First-principles data

[r²SCAN] TaCu2Au3 (space group P4/mmm): imaginary part of the interband dielectric function at 0.5 eV = 82, imaginary part of the interband dielectric function at 0.75 eV = 59, imaginary part of the interband dielectric function at 1 eV = 41, imaginary part of the interband dielectric function at 1.25 eV = 29, imaginary part of the interband dielectric function at 1.5 eV = 18, imaginary part of the interband dielectric function at 2 eV = 12
[r²SCAN] Mg3Ti2Al18 (space group Fd-3m): imaginary part of the interband dielectric function at 3 eV = 20, imaginary part of the interband dielectric function at 5 eV = 5.6
[r²SCAN] BaAu2Ga (space group Pmmn, #59): imaginary part of the interband dielectric function at 3 eV = 7.5, imaginary part of the interband dielectric function at 5 eV = 5.6
[r²SCAN] ReN2 (space group P21/c): imaginary part of the interband dielectric function at 0.5 eV = 0.36, imaginary part of the interband dielectric function at 0.75 eV = 1.6, imaginary part of the interband dielectric function at 1 eV = 4.9, imaginary part of the interband dielectric function at 1.25 eV = 6.1, imaginary part of the interband dielectric function at 1.5 eV = 7.9, imaginary part of the interband dielectric function at 2 eV = 12
[r²SCAN] MgAu5In2 (space group I4/mmm): imaginary part of the interband dielectric function at 0.5 eV = 102, imaginary part of the interband dielectric function at 0.75 eV = 56, imaginary part of the interband dielectric function at 1 eV = 39, imaginary part of the interband dielectric function at 1.25 eV = 28, imaginary part of the interband dielectric function at 1.5 eV = 25, imaginary part of the interband dielectric function at 2 eV = 17
[r²SCAN] Y2PtGa10 (space group I4/mmm, #139): imaginary part of the interband dielectric function at 0.5 eV = 86, imaginary part of the interband dielectric function at 0.75 eV = 57, imaginary part of the interband dielectric function at 1 eV = 37, imaginary part of the interband dielectric function at 1.25 eV = 30, imaginary part of the interband dielectric function at 1.5 eV = 33, imaginary part of the interband dielectric function at 2 eV = 32
[r²SCAN] Ti5Rh2In4 (space group Pbam, #55): imaginary part of the interband dielectric function at 3 eV = 14, imaginary part of the interband dielectric function at 5 eV = 13
[r²SCAN] V3Fe4Al (space group Pmmm, #47): imaginary part of the interband dielectric function at 3 eV = 25, imaginary part of the interband dielectric function at 5 eV = 8.8
[r²SCAN] Sc4AuSbO (space group Cmcm, #63): imaginary part of the interband dielectric function at 0.5 eV = 32, imaginary part of the interband dielectric function at 0.75 eV = 46, imaginary part of the interband dielectric function at 1 eV = 36, imaginary part of the interband dielectric function at 1.25 eV = 28, imaginary part of the interband dielectric function at 1.5 eV = 22, imaginary part of the interband dielectric function at 2 eV = 12
[r²SCAN] CuAuZn4 (space group C2/m, #12): imaginary part of the interband dielectric function at 3 eV = 9.3, imaginary part of the interband dielectric function at 5 eV = 4.4
[r²SCAN] Sc4Pd2In5 (space group P2/m, #10): imaginary part of the interband dielectric function at 0.5 eV = 75, imaginary part of the interband dielectric function at 0.75 eV = 50, imaginary part of the interband dielectric function at 1 eV = 39, imaginary part of the interband dielectric function at 1.25 eV = 32, imaginary part of the interband dielectric function at 1.5 eV = 26, imaginary part of the interband dielectric function at 2 eV = 17
[r²SCAN] La2Mg4RuAg (space group Amm2, #38): imaginary part of the interband dielectric function at 3 eV = 9.4, imaginary part of the interband dielectric function at 5 eV = 4.4
[r²SCAN] SrZrCu4Al2 (space group P-6m2): imaginary part of the interband dielectric function at 3 eV = 11, imaginary part of the interband dielectric function at 5 eV = 7.6
[r²SCAN] ZrRhPt (space group P63/mmc): imaginary part of the interband dielectric function at 3 eV = 21, imaginary part of the interband dielectric function at 5 eV = 17
[r²SCAN] Sr3Hg2 (space group P4/mbm, #127): imaginary part of the interband dielectric function at 0.5 eV = 61, imaginary part of the interband dielectric function at 0.75 eV = 54, imaginary part of the interband dielectric function at 1 eV = 39, imaginary part of the interband dielectric function at 1.25 eV = 24, imaginary part of the interband dielectric function at 1.5 eV = 17, imaginary part of the interband dielectric function at 2 eV = 7.8
[r²SCAN] Rh3Al (space group I4/mmm): imaginary part of the interband dielectric function at 0.5 eV = 90, imaginary part of the interband dielectric function at 0.75 eV = 67, imaginary part of the interband dielectric function at 1 eV = 60, imaginary part of the interband dielectric function at 1.25 eV = 50, imaginary part of the interband dielectric function at 1.5 eV = 50, imaginary part of the interband dielectric function at 2 eV = 34